DFT results

Within HSE, the (01-12) Mg5Ni3O8 surface (R-3m) (outermost layer Mg3NiO4, subsurface Mg2Ni2O4, from the bulk band edges) is found to have a surface IP of 5.6 eV.
Within GGA-PBEsol, Hf4FeZn3 (P4/mmm) (spin-restricted) is found to have a computed band-gap energy of 0.0 eV.